Computed values

* AuBaSe3 (P21/m, No. 11): r2SCAN+rVV10 cell volume (Z = 2) 305.0 Å³
* Pt2CoNi3Cu2Ru8 (I4mm): DFT (r2SCAN) (remark: doubtful) unit cell volume (32 atoms) 411.4 Å³, volume per atom 12.86 Å³
* GaInPAs (P2221, No. 17): PET-OMAD-S (machine-learned potential) unit cell volume 192.0 Å³, number of formula units Z 2
* Ga2TeSH2 (P1): rVV10 cell volume 260.9 Å³, number of atoms in the cell 12